Compound	Space group	Theory	Result
CaBi2Al2O7	R32, rhombohedral	r²SCAN	cell volume (hexagonal axes) 561.2 Å³; number of atoms in the cell 36
Sr2BiTaO6	I4/m	PBEsol	cell volume (20 atoms) 294.9 Å³
Li4Mg2HgGa	P-4m2, tetragonal	r²SCAN	cell volume V 141.4 Å³; number of atoms in the cell 8; volume per atom 17.68 Å³
NiPdSn8	C222, orthorhombic	r²SCAN	unit cell volume (Z = 2) 469.8 Å³
Sn3SiGe4	P-43m	PBE	unit cell volume 222.1 Å³; number of formula units Z 1
Sr2SI2	R-3m, rhombohedral	rVV10	volume of the conventional unit cell (hexagonal axes, 15 atoms) 552.0 Å³
HgZnSe2	Cm	r²SCAN	unit cell volume 413.9 Å³; number of atoms in the cell 16
LiH5TeO6	P1	r2SCAN+rVV10	volume of the unit cell (13 atoms) 109.1 Å³
Heusler Co2MnGa	Fm-3m, cubic	PET-OMat-S (machine-learned potential)	cell volume (Z = 4) 184.3 Å³; volume per atom 11.52 Å³
Sr2YLuAg2Se6	Cm, monoclinic	r²SCAN	conventional cell volume (Z = 2) 621.7 Å³
Li11N2S2	R-3m, rhombohedral	r²SCAN	unit cell volume (hexagonal axes) 615.6 Å³; number of formula units Z 3
K3YU2O9	P-3m1, trigonal	r²SCAN	volume of the conventional unit cell 236.1 Å³; number of formula units Z 1
CaSrF2I2	R-3m, rhombohedral	PET-MAD-S 1.6+D3(BJ) (machine-learned potential)	volume of the conventional unit cell (hexagonal axes, 18 atoms) 493.8 Å³
HgZnF6	P-1	r²SCAN	unit cell volume (8 atoms) 114.1 Å³
In3Ga2AlP4Sb2	Cm, monoclinic	SOGGA	unit cell volume 606.4 Å³; number of formula units Z 2; volume per atom 25.27 Å³
AgTlO2	R-3m, rhombohedral	r²SCAN	unit cell volume (hexagonal axes) 195.8 Å³; number of atoms in the cell 12